According to r2SCAN+U+rVV10, Na2CeMnCl8 in P2/m has a principal EFG component V<sub>zz</sub> at the Na site of 0.59 ×10²¹ V/m², a sodium electric field gradient (EFG) asymmetry parameter of 0.43, a Na quadrupolar coupling constant C<sub>Q</sub> (absolute value) of 1.48 MHz, a highest-frequency Na NQR line of 0.761 MHz, a principal EFG component V<sub>zz</sub> at the Mn site of -7.23 ×10²¹ V/m² and a manganese electric field gradient (EFG) asymmetry parameter of 0.25.